AgScSe₂ (silver scandium selenide) [R3̄m] was studied in MACE-MPA-0 (machine-learned potential) (remark: without LO-TO splitting), where its top zone-centre optical mode equals 227 cm-1.